formula  symmetry  case  method  remark  result
Sc0.5Y0.5B12  #225  randomly substituted solid solution  r²SCAN  -  mean first-shell distance R for Sc–B pairs 2.76 Å; mean first-shell distance R for Y–B pairs 2.77 Å
barium rhenium nitride (BaReN3)  #15  -  r²SCAN  -  E_above_hull 20 meV atom⁻¹; crystal binding energy relative to isolated atoms 5.47 eV/atom; calculated density 6.44 g/cc; ΔEf with SOC -0.662 eV/atom
YMgPtAu  F-43m  -  r²SCAN  -  N(EF) with SOC 0.41 per eV per atom
amorphous boron silicon magnesium oxide (Si/(B+Si+Mg) = 0.2, Mg/(B+Si+Mg) = 0.17)  -  -  r2SCAN+rVV10  a learned potential made the glass  vibrational specific heat (harmonic, T = 100 K) 0.311 J g⁻¹ K⁻¹; vibrational specific heat (harmonic, T = 150 K) 0.473 J g⁻¹ K⁻¹; vibrational specific heat (harmonic, T = 200 K) 0.616 J g⁻¹ K⁻¹; vibrational specific heat (harmonic, T = 250 K) 0.741 J g⁻¹ K⁻¹; vibrational specific heat (harmonic, T = 300 K) 0.848 J g⁻¹ K⁻¹; vibrational specific heat (harmonic, T = 400 K) 1.02 J g⁻¹ K⁻¹